Computed values

[r2SCAN meta-GGA] Mn2FeAs (manganese iron arsenide) (F-43m), (110) slab, 8.0 Å slab (remark: doubtful): vacuum work function = 4.4 eV
[DFT (PBEsol)] Sc-Au-Zn-Ga compound Sc2Au4ZnGa (R-3m), (11-20) slab, 6.9 Å slab: vacuum work function = 4.2 eV